Q: What does r2SCAN give for Sr2LaNbN4 (Pmn21)?
A: The average Bader charge of Sr is 1.46 e, the average Bader charge of La is 1.85 e, the average Bader charge of Nb is 2.24 e and the average Bader charge of N is -1.75 e.

Q: What does r2SCAN give for Ga3ZnSc2 (Fmmm)?
A: The average Bader charge of Sc is 1.44 e, the average Bader charge of Zn is -0.54 e and the average Bader charge of Ga is -0.78 e.

Q: What does r2SCAN give for scandium vanadate (ScVO4) (C2/m)?
A: The average Bader charge of Sc is 2.12 e, the average Bader charge of V is 2.34 e and the average Bader charge of O is -1.12 e.

Q: What does r2SCAN+rVV10 give for C4H7NO4 (P21)?
A: The average Bader charge of C is 0.94 e, the average Bader charge of H is 0.35 e, the average Bader charge of O is -1.26 e and the average Bader charge of N is -1.18 e.

Task: estimate the r2SCAN+rVV10 result for BiSn4 (R-3m).
Answer: average Bader charge of Sn 0.01 e and average Bader charge of Bi -0.03 e

Task: estimate the r2SCAN result for Al6GaZn (P4/mmm).
Answer: average Bader charge of Zn -0.62 e, average Bader charge of Ga -0.90 e and average Bader charge of Al 0.25 e

Task: estimate the r2SCAN result for Pt2YGeSi (P4/nmm).
Answer: average Bader charge of Y 1.81 e, average Bader charge of Pt -1.59 e, average Bader charge of Ge 0.24 e and average Bader charge of Si 1.14 e

Task: estimate the r2SCAN result for MgCaSrF6 (P-31c).
Answer: average Bader charge of Sr 1.75 e, average Bader charge of Ca 1.67 e, average Bader charge of Mg 1.79 e and average Bader charge of F -0.87 e

Q: What does r2SCAN give for Mg12RhZn6 (R-3)?
A: The average Bader charge of Mg is 1.32 e, the average Bader charge of Rh is -2.79 e and the average Bader charge of Zn is -2.18 e.

Q: What does r2SCAN give for Cr4MnMgSe8 (F-43m)?
A: The average Bader charge of Mg is 1.65 e, the average Bader charge of Mn is 1.15 e, the average Bader charge of Cr is 1.29 e and the average Bader charge of Se is -0.99 e.

Q: What does r2SCAN give for CaCo2B6 (Immm)?
A: The average Bader charge of Ca is 1.38 e, the average Bader charge of Co is 0.28 e and the average Bader charge of B is -0.32 e.

Q: What does r2SCAN+rVV10 give for Bi2Sr3O (Cmcm)?
A: The average Bader charge of Sr is 1.41 e, the average Bader charge of Bi is -1.36 e and the average Bader charge of O is -1.52 e.

Task: estimate the r2SCAN result for Ru2B3 (P6_3/mmc).
Answer: average Bader charge of Ru 0.07 e and average Bader charge of B -0.05 e

Task: estimate the r2SCAN result for ZnLa8Si2 (C2/m).
Answer: average Bader charge of La 0.68 e, average Bader charge of Zn -1.58 e and average Bader charge of Si -1.93 e

Q: What does r2SCAN give for Cr3MoN (Pm-3m)?
A: The average Bader charge of Mo is -0.19 e, the average Bader charge of Cr is 0.63 e and the average Bader charge of N is -1.69 e.

Q: What does r2SCAN give for RhSbSe (P2_13)?
A: The average Bader charge of Rh is -0.19 e, the average Bader charge of Sb is 0.66 e and the average Bader charge of Se is -0.47 e.